SSe5W3 (P3m1) / rVV10 / lowest zone-center optical phonon frequency (negative if imaginary) 14.32 cm⁻¹